Ba₂Ag₂TeSeF₂ [P4mm] by DFT-r2SCAN (remark: signs depend on the cell's orientation) => ions' part of the Pockels coefficient (r13) -0.93 pm/V, ions' part of the Pockels coefficient (r51) -0.15 pm/V, ions' part of the Pockels coefficient (r33) 0.45 pm/V
CdZn₂S₃ [Cc] by DFT-r2SCAN (remark: signs depend on the cell's orientation) => ions' part of the Pockels coefficient (r33) -0.82 pm/V, ions' part of the Pockels coefficient (r21) -0.59 pm/V, ions' part of the Pockels coefficient (r11) 0.55 pm/V, ions' part of the Pockels coefficient (r62) -0.55 pm/V, ions' part of the Pockels coefficient (r23) 0.46 pm/V, ions' part of the Pockels coefficient (r13) 0.43 pm/V
Ge₂OF₄ [Cc] by r2SCAN and r2SCAN+rVV10 (remark: signs depend on the cell's orientation) => ions' part of the Pockels coefficient (r33) 5.75 pm/V, ions' part of the Pockels coefficient (r11) 5.13 pm/V, ions' part of the Pockels coefficient (r62) 2.88 pm/V, ions' part of the Pockels coefficient (r53) 2.90 pm/V, ions' part of the Pockels coefficient (r13) -3.54 pm/V, ions' part of the Pockels coefficient (r42) 2.61 pm/V
AgBO2 [I-42d] by DFT-r2SCAN (remark: signs depend on the cell's orientation) => ions' part of the Pockels coefficient (r63) 1.11 pm/V, ions' part of the Pockels coefficient (r41) 0.48 pm/V
Ba₂ScO₃F [I4mm] by DFT-r2SCAN (remark: signs depend on the cell's orientation) => ions' part of the Pockels coefficient (r33) -2.96 pm/V, ions' part of the Pockels coefficient (r51) -1.65 pm/V, ions' part of the Pockels coefficient (r13) -0.96 pm/V
Cu₃NbTe₂Se₂ [Cmm2] by r2SCAN and r2SCAN+rVV10 (remark: signs depend on the cell's orientation) => ions' part of the Pockels coefficient (r51) 0.12 pm/V, ions' part of the Pockels coefficient (r13) 0.44 pm/V, ions' part of the Pockels coefficient (r33) -0.29 pm/V, ions' part of the Pockels coefficient (r23) -0.14 pm/V, ions' part of the Pockels coefficient (r42) -0.31 pm/V